Calculated properties

Calculations on Mg₂RhGa₆ (P3̄m1) with DFT-r2SCAN yield a mean Bader atomic volume of magnesium of 6.8 Å3, a mean Bader atomic volume of rhodium of 25.7 Å3 and a mean Bader atomic volume of gallium of 19.1 Å3.